K$_{2}$Si$_{2}$O$_{5}$ [C2/c, no. 15], (10$\bar{1}$) surface plane by r2SCAN meta-GGA (remark: perhaps lowered by a distortion) -> surface energy 0.6 J/m²
Ca(N$_{3}$)$_{2}$ [Fddd, no. 70], O replacing N, 32h site at (0.03, 0.31, 1.0) by r2SCAN with HSE06 band edges -> zero-phonon line for hole capture in charge state -1 2.55 eV, Franck–Condon shift for hole capture at charge -1 1.32 eV, average phonon energy for hole capture in charge state -1 66 meV, lower-bound estimate of the Huang–Rhys parameter S for hole trapping in charge state -1 20.0, classical activation energy for non-radiative capture of a hole by the defect with charge -1 0.29 eV, luminescence peak if a centre of charge -1 captures a hole radiatively 1.24 eV
Mn$_{3}$Co$_{2}$RhAs$_{3}$ [Amm2, no. 38] by r2SCAN meta-GGA -> PDOS(E$_{F}$) of manganese 3d orbitals per eV per atom of Mn 0.36, PDOS(E$_{F}$) of cobalt 3d orbitals per eV per atom of Co 0.52, PDOS(E$_{F}$) of rhodium 4d orbitals per eV per atom of Rh 0.39, PDOS(E$_{F}$) of arsenic 4s orbitals per eV per atom of As 0.016, PDOS(E$_{F}$) of arsenic 4p orbitals per eV per atom of As 0.16
zinc-blende GaAs [F-43m], N on As's site next to interstitial Li by HSE06 hybrid DFT (remark: the host may rearrange around N_As–Li_i(-1)) -> (1+/1−) charge transition level above the VBM 1.19 eV, (1+/1−) charge transition level below the CBM 0.16 eV
ZnBeTe$_{2}$ [Pmn2$_{1}$, no. 31], native Be interstitial by HSE06 hybrid DFT (remark: further charges may be stable) -> (0/2−) charge transition level above the VBM 2.23 eV, (0/2−) charge transition level below the CBM 0.34 eV
bct In(101)/hexagonal NbN(10$\bar{1}$0), fit 2 by r2SCAN+rVV10 -> ideal work of separation 1.28 J/m², minimum atom–atom distance between film and substrate 2.32 Å, work function of In minus that of NbN -1.59 eV
Sr4Zr4O11 [Pm] by r2SCAN meta-GGA -> electron effective mass m* 1.10 m_e
MgPtTe$_{2}$ [Immm, no. 71] by r2SCAN+rVV10 -> second-order elastic constant C$_{44}$ 13.1 GPa, second-order elastic constant C$_{55}$ 27.4 GPa, second-order elastic constant C$_{66}$ 8.0 GPa
Y2H2IBr3 [P3m1] by r2SCAN+rVV10 shifted to the HSE06 gap -> static index of refraction (electronic only) 2.15, optical dielectric constant 4.61, refractive index at 589 nm 2.22, static electronic birefringence 0.059, Δn at 589 nm 0.074, Abbe number (ν$_{d}$) 21
anti-Ruddlesden-Popper Ba$_{4}$Sb$_{2}$O [I4/mmm, no. 139] by HSE06 with spin–orbit coupling -> undoped Seebeck coefficient at 600 K in the density-of-states scattering model -461 uV/K, undoped Seebeck coefficient at 900 K in the density-of-states scattering model -364 uV/K
Fm-3m Au(111) on R-3c IrF3(0001) by r2SCAN+rVV10 with HSE06 band edges (remark: this method failed a lab check: a barrier's change between two metals on one substrate) -> E$_{c}$ − E$_{F}$ at the interface 2.29 eV, E$_{F}$ − E$_{v}$ at the interface 0.943 eV
Sc$_{4}$Co$_{2}$RuSn [R$\bar{3}$m, no. 166] by r2SCAN meta-GGA -> ω$_{p}$ 1.24 eV, √⟨v_F²⟩ 2.19 ×10⁵ m/s, ρ$_{0λ}$ product 74.2 ×10⁻¹⁶ Ω m², plasma frequency along the direction where it is lowest 0.53 eV, largest principal value of ω$_{p}$ 1.47 eV, ρλ product along the best axis 53.3 ×10⁻¹⁶ Ω m²
SrCaO$_{2}$ [I4$_{1}$/amd, no. 141], temp. 300 K by r2SCAN meta-GGA -> κ$_{L}$ along a 7.3 W/mK, κ$_{ph}$ ∥ b 7.3 W/mK, phonon thermal conductivity parallel to c 7.2 W/mK
orthorhombic MgSiN$_{2}$(010) on a polar orthorhombic ZrO$_{2}$(100) substrate by r2SCAN+rVV10 with HSE06 band edges -> valence band offset of MgSiN$_{2}$ with respect to ZrO$_{2}$ 0.954 eV, conduction band offset of MgSiN$_{2}$ with respect to ZrO$_{2}$ 1.04 eV
Ba$_{2}$Ca$_{3}$Ag$_{4}$ [P2$_{1}$/c, no. 14] by r2SCAN meta-GGA -> PDOS(E$_{F}$) of barium 5d orbitals per eV per atom of Ba 0.85, PDOS(E$_{F}$) of calcium 3d orbitals per eV per atom of Ca 0.40, PDOS(E$_{F}$) of silver 4d orbitals per eV per atom of Ag 0.024
CoSi/Ga$_{2}$AsP(001) stack by r2SCAN with HSE06 band edges (remark: this method failed a lab check: a barrier's change between two contacts on one III–V crystal; this method failed a lab check: a barrier's change between two nitrides or other such compounds on Si or Ge) -> E$_{c}$ − E$_{F}$ at the interface 1.08 eV, E$_{F}$ − E$_{v}$ at the interface 0.72 eV